{"compound": "Ti2Hf5C7", "space_group": "R3m", "method": "PBEsol", "minimum optical phonon frequency ω_min at the Γ point (imaginary modes negative) [cm-1]": 40.72}
{"compound": "Rh2CuSn", "space_group": "Fm-3m", "system": "on the lattice of Rh2CuGe", "method": "PBEsol", "minimum optical phonon frequency ω_min at the Γ point (imaginary modes negative) [cm-1]": 220.0}
{"compound": "MoCdSrBaO₆", "space_group": "F-43m", "method": "PBEsol", "minimum optical phonon frequency ω_min at the Γ point (imaginary modes negative) [cm-1]": -164.9, "average ε_∞": 5.163, "directionally averaged long-wavelength refractive index": 2.272, "birefringence Δn (n_e − n_o)": 0.000}
{"compound": "Pd5Sn", "space_group": "C2/m", "system": "+3% biaxial strain in the (010) plane, other dimensions held", "method": "r2SCAN", "minimum optical phonon frequency ω_min at the Γ point (imaginary modes negative) [cm-1]": 82.97}
{"compound": "WNbCSi", "space_group": "Pmm2", "method": "PBEsol", "minimum optical phonon frequency ω_min at the Γ point (imaginary modes negative) [cm-1]": 105.2}
{"compound": "Cd₇S₄TeSe₂", "space_group": "Cm", "method": "HSE06", "minimum optical phonon frequency ω_min at the Γ point (imaginary modes negative) [cm-1]": 27.77}
{"compound": "Cd₄HgSeTe₄", "space_group": "R3m", "system": "biaxial ε_∥ = +1.5%, (0001) plane", "method": "SevenNet-l3i5 (machine-learned potential)", "minimum optical phonon frequency ω_min at the Γ point (imaginary modes negative) [cm-1]": 18.44}
{"compound": "MnCr₂Ti", "space_group": "F-43m", "method": "LDA", "minimum optical phonon frequency ω_min at the Γ point (imaginary modes negative) [cm-1]": 282.0}